r2SCAN gives Rh2IrTe6 in C2/m a cell volume V (18 atoms) of 434.3 Å³.

r2SCAN-L predicts that Ta3Nb2CN4 in P-6m2 has a cell volume V of 110.3 Å³ and a number of atoms in the cell of 10.

PBE+D3 predicts that AlN in Fm-3m has a cell volume V (Z = 4) of 66.19 Å³ and a volume per atom of 8.274 Å³.

r2SCAN+rVV10 predicts that ZrMoTe4 in Cm has a cell volume V of 332.1 Å³ and a number of atoms in the cell of 12.

WC predicts that Al2Rh in P4/mmm has a cell volume V (Z = 1) of 50.18 Å³.

r2SCAN gives Ca7La in P-6m2 a cell volume V of 340.9 Å³ and a number of formula units Z of 1.

r2SCAN gives Ba2PdZn6 in P-3m1 a cell volume V of 208.6 Å³ and a number of formula units Z of 1.

PET-OMat-S (machine-learned potential) predicts that ordered Ge0.5Si0.5C in P3m1 has a cell volume V (12 atoms) of 135.8 Å³.

r2SCAN gives NbFeCo2 in P4/mmm a cell volume V of 52.56 Å³ and a number of atoms in the cell of 4.

r2SCAN gives Cs3MgInSn3 in P21/m a cell volume V of 741.3 Å³, a number of atoms in the cell of 16 and a volume per atom of 46.33 Å³.

r2SCAN predicts that ScZrBi in I4/mmm has a cell volume V of 290.9 Å³ and a number of atoms in the cell of 12.

r2SCAN+D4 predicts that LiICl4 in C2/c has a cell volume V (24 atoms) of 608.4 Å³.